When Nb3FeRu2 (space group Cmmm) is calculated with DFT-r2SCAN, the average Bader charge of Nb is 1.00 e, the average Bader charge of Fe is -0.52 e and the average Bader charge of Ru is -1.23 e.
We ran DFT-r2SCAN on CaSbO3 (space group R3) and found that its average Bader charge of Ca is 1.60 e, its average Bader charge of Sb is 2.47 e and its average Bader charge of O is -1.36 e.
We ran DFT-r2SCAN on monoclinic Na2B2Se7 (space group C2/c) and found that its average Bader charge of Na is 0.88 e, its average Bader charge of B is 0.87 e and its average Bader charge of Se is -0.50 e.
We ran DFT-r2SCAN on monoclinic AlAu3Ti2 (space group P2/m) and found that its average Bader charge of Ti is 1.42 e, its average Bader charge of Au is -1.54 e and its average Bader charge of Al is 1.76 e.
We ran DFT-r2SCAN on YPd2Zn5 (space group Immm) and found that its average Bader charge of Y is 1.75 e, its average Bader charge of Pd is -1.03 e and its average Bader charge of Zn is 0.06 e.
We ran DFT-r2SCAN on tetragonal argentic oxide and found that its average Bader charge of Ag is 0.91 e and its average Bader charge of O is -0.91 e.
We ran DFT-r2SCAN on tetragonal Fe5Sc2GeB2 (space group P4/mbm) and found that its average Bader charge of Sc is 1.50 e, its average Bader charge of Fe is -0.11 e, its average Bader charge of Ge is -0.60 e and its average Bader charge of B is -0.93 e.
When monoclinic C9H6F3NOS (space group P21) is calculated with r²SCAN+rVV10, the average Bader charge of C is 0.36 e, the average Bader charge of H is 0.17 e, the average Bader charge of O is -1.18 e, the average Bader charge of N is -1.29 e, the average Bader charge of S is 0.29 e and the average Bader charge of F is -0.68 e.
We ran DFT-r2SCAN on Sr2CuAuAs2 (space group P-6m2) and found that its average Bader charge of Sr is 1.45 e, its average Bader charge of Cu is -0.11 e, its average Bader charge of Au is -0.72 e and its average Bader charge of As is -1.03 e.
When monoclinic TiCsSbO4 (space group P21/m) is calculated with r²SCAN+rVV10, the average Bader charge of Cs is 0.85 e, the average Bader charge of Ti is 2.23 e, the average Bader charge of Sb is 1.97 e and the average Bader charge of O is -1.26 e.
When orthorhombic Al3Ga5Ba2 (space group Ibam) is calculated with DFT-r2SCAN, the average Bader charge of Ba is 1.19 e, the average Bader charge of Ga is -0.93 e and the average Bader charge of Al is 0.75 e.
When orthorhombic ZnCuLa (space group Pnma) is calculated with DFT-r2SCAN, the average Bader charge of La is 1.30 e, the average Bader charge of Cu is -0.79 e and the average Bader charge of Zn is -0.51 e.
When monoclinic GeCl2·2H2O (space group P21/c) is calculated with r²SCAN+rVV10, the average Bader charge of Ge is 1.22 e, the average Bader charge of O is -1.26 e, the average Bader charge of H is 0.64 e and the average Bader charge of Cl is -0.64 e.
We ran DFT-r2SCAN on hexagonal Ni5Mn (space group P-62m) and found that its average Bader charge of Mn is 0.68 e and its average Bader charge of Ni is -0.14 e.
When LaRhIr2 (space group R-3m) is calculated with DFT-r2SCAN, the average Bader charge of La is 1.55 e, the average Bader charge of Rh is -0.29 e and the average Bader charge of Ir is -0.63 e.
When hexagonal Sn3Ir2NiLa3 (space group P-62m) is calculated with DFT-r2SCAN, the average Bader charge of La is 1.44 e, the average Bader charge of Ni is -0.63 e, the average Bader charge of Ir is -1.56 e and the average Bader charge of Sn is -0.19 e.
We ran r²SCAN+rVV10 on cubic SnK8P4 (space group Fd-3m) and found that its average Bader charge of K is 0.73 e, its average Bader charge of Sn is 0.76 e and its average Bader charge of P is -1.64 e.
When triclinic Cr2MgF12 (space group P-1) is calculated with r²SCAN+U+rVV10, the average Bader charge of Mg is 1.81 e, the average Bader charge of Cr is 2.50 e and the average Bader charge of F is -0.57 e.
When triclinic C38H36 (space group P-1) is calculated with r²SCAN+rVV10, the average Bader charge of C is -0.03 e and the average Bader charge of H is 0.03 e.
When tetragonal AuPdZr (space group I4mm) is calculated with DFT-r2SCAN, the average Bader charge of Zr is 1.81 e, the average Bader charge of Pd is -0.79 e and the average Bader charge of Au is -1.02 e.
We ran DFT-r2SCAN on La6AlGe2 (space group Immm) and found that its average Bader charge of La is 0.84 e, its average Bader charge of Al is -1.87 e and its average Bader charge of Ge is -1.58 e.
We ran DFT-r2SCAN on hexagonal GaV4PN2 (space group P-6m2) and found that its average Bader charge of V is 1.30 e, its average Bader charge of Ga is -0.64 e, its average Bader charge of P is -1.11 e and its average Bader charge of N is -1.73 e.
We ran r²SCAN+rVV10 on Tl(HF)2(AsF6)F2 (space group P21/c) and found that its average Bader charge of Tl is 2.05 e, its average Bader charge of As is 3.27 e, its average Bader charge of H is 0.77 e and its average Bader charge of F is -0.68 e.
We ran r²SCAN+rVV10 on Rb4Ce3PrS8 (space group R-3m) and found that its average Bader charge of Rb is 0.80 e, its average Bader charge of Ce is 1.89 e, its average Bader charge of Pr is 1.97 e and its average Bader charge of S is -1.35 e.